First-principles data

We ran r2SCAN+rVV10 on (H₃O)₂SiF₆·2H₂O (space group P2₁/c) and found that its electrons per atom (filled shells, F 2p) is 5.6 and its band centre from the valence band top (filled shells, F 2p) is -2.24 eV.
When NpFeRh₂ (space group P4/mmm) is calculated with r²SCAN, the energy of formation is -0.4 eV per atom.